Calculated properties

DFT (r2SCAN) gives orthorhombic Sc6Fe2Ga (No. 71) a volume per atom of 20.1 Å3/atom.

DFT (r2SCAN) gives tetragonal BiGaCrO6 (No. 102) a T_N of 19 K, a mean-field transition temperature T_MF of 33 K, an asymptotic Curie temperature of -67 K, a spin-wave bandwidth of 11 meV, a maximum magnon velocity of 6.2 km s⁻¹ and a lowest magnon velocity of 2.6 km s⁻¹.

DFT (r2SCAN) gives cubic Sr6Al7O16 (No. 220) (remark: without LO-TO splitting) a top zone-centre optical mode of 893 cm⁻¹.

DFT (r2SCAN) predicts that hexagonal MgRh6Bi4 (No. 187) has a ħω_p (intraband, unscreened) of 2.70 eV, a minimum Drude plasma frequency over polarization directions of 2.58 eV, a lowest plasmon energy of 16.70 eV, an opaque-surface solar absorptance α_sol of 46 %, a visible light transmittance of a 10 nm film of 23 % and a bandwidth of hyperbolic dispersion of 0.00 eV.

hybrid DFT (HSE06) predicts that KSrLaBr6 (P-31c) has a calculated band gap of 5.58 eV.

HSE03 predicts that tetragonal manganese telluride (MnTe) (No. 136) (remark: not the ground state) has a maximum spin magnetic moment on a single atom of 4.549 Bohr magnetons. In experiments on MnTe (NiAs type, P63/mmc), the ordered moment is 5 μB (for Mn).

DFT (r2SCAN) predicts that FeNi2Cu (Pmmm) has a density of states at the Fermi level of 0.52 per eV per atom.

DFT (r2SCAN) gives hexagonal Gd3Pt2In3 (No. 189) a N(E_F) with SOC of 0.56 per eV per atom.

r²SCAN + spin-orbit coupling predicts that electron transport in orthorhombic Ba2ZnBi2 (No. 72) (remark: The undoped crystal's own electrons and holes change the coefficient by 10 μV/K or more up to 10²⁰ per cm³ at 300 K, up to 10²⁰ at 600 K and up to 10²¹ at 900 K, and the second set's often at heavier doping and lower temperature too. Those values, of which some even have their sign reversed, hang on the overlap, and on giving electrons and holes the same relaxation time. r2SCAN can close a real gap. HSE06 gives these bands no gap) has a peak τ-scaled power factor σS²/τ at 300 K of 5.1 ×10¹⁰ W/(m K² s), a peak τ-scaled power factor σS²/τ at 600 K of 19 ×10¹⁰ W/(m K² s) and a peak τ-scaled power factor σS²/τ at 900 K of 33 ×10¹⁰ W/(m K² s).

HSEsol gives cubic Ta6NiAl (No. 200) a calculated band gap of 0.00 eV.

DFT (r2SCAN) gives orthorhombic La4Ge2C (No. 64) an opaque-surface solar absorptance α_sol of 55 %, a visible light transmittance of a 10 nm film of 32 %, a bandwidth of hyperbolic dispersion of 0.00 eV and an avg. Im ε_inter for λ from 800 to 2500 nm of 19.

r²SCAN + spin-orbit coupling predicts that monoclinic Ni5Zn (No. 12) has a spin-only saturation magnetization μ₀M_s of 0.52 T.